Calculations on LaAg2Si2 (I4/mmm, #139) with DFT-PBEsol yield a formation energy of -0.5 eV per atom. With DFT-PBEsol, we obtain for BaP2B2O7 (R-3m, #166) a formation energy of -2.4 eV per atom. Calculations on Ba(SH)I (P63mc, #186) with r²SCAN+rVV10 yield a formation energy of -1.5 eV per atom. Calculations on Ir7Sn (Fm-3m, #225) with DFT (LDA) yield a formation energy of 0.0 eV per atom. With BEEF-vdW, we obtain for Fe3Cu (Cmcm) (remark: doubtful: it includes the strain energy of another functional's geometry) a formation energy of 0.2 eV per atom. Calculations on ScCrCl6 (C2, #5) with r²SCAN+U+rVV10 yield a formation energy of -1.9 eV per atom. Calculations on Y2CoC4 (Ibam, #72) with DFT (r2SCAN) yield a formation energy of -0.4 eV per atom. In experiments on NbO (NaCl type with ordered vacancies), the formation enthalpy is -419.65 kJ/mol, or -2.1747 eV/atom (298.15 K, third-law average of equilibrium studies, high-temperature equilibrium emf). Calculations on NbO (P-6m2, #187) with hybrid DFT (HSE06) yield a formation energy of -1.5 eV per atom. With DFT (r2SCAN), we obtain for Y4Ni3Cu (Pmm2, #25) a formation energy of -0.3 eV per atom. Calculations on Mn5FeCo2Ni4 (P4/mmm, #123) with DFT (r2SCAN) yield a formation energy of -0.2 eV per atom. Calculations on Rh5InGa4 (P4/mmm) with DFT (r2SCAN) yield a formation energy of -0.7 eV per atom. With MACE-MPA-0 (machine-learned potential), we obtain for Ti2NbGe2Si4 (C222, #21) a formation energy of -0.5 eV per atom.